Calculated properties

Ca$_2$ZnSb$_2$ [No. 62] by r2SCAN+rVV10 => bulk modulus 33.7 GPa
monoclinic YCuW2O8 [P2/c] by r²SCAN => bulk modulus 88.3 GPa
Sr10Si6F [I-42m] by r²SCAN => bulk modulus 36.7 GPa